We ran vdW-DF2 on BiSeI (bismuth selenoiodide) (space group Pnma, no. 62) and found that its volume of the unit cell is 465.5 Å³ and its number of formula units Z is 4.
We ran DFT-PBEsol on F6LiRbZr (space group P312, no. 149) and found that its volume of the unit cell (9 atoms) is 154.8 Å³ and its volume per atom is 17.20 Å³.
When GeHfP4Sn2 (space group Cm, no. 8) is calculated with DFT (r2SCAN), the volume of the conventional unit cell is 421.0 Å³ and the number of atoms in the cell is 16.
When BaHg4Sr2 (space group Immm, no. 71) is calculated with hybrid DFT (HSE06), the unit cell volume is 474.8 Å³ and the number of formula units Z is 2.
We ran r2SCAN+rVV10 on P3RbSnTh (space group Cmcm, no. 63) and found that its unit cell volume (Z = 4) is 720.7 Å³ and its volume per atom is 30.03 Å³.
When GeTiZr (space group Cmcm, no. 63) is calculated with DFT (r2SCAN), the unit-cell volume (12 atoms) is 220.9 Å³ and the volume per atom is 18.41 Å³.
We ran DFT (LDA) on PbSnTe2 (space group Amm2, no. 38) and found that its unit cell volume is 247.1 Å³, its number of formula units Z is 2 and its volume per atom is 30.89 Å³.
We ran DFT-PBEsol on wurtzite InN (space group P63mc) and found that its volume of the unit cell is 61.99 Å³ and its number of formula units Z is 2.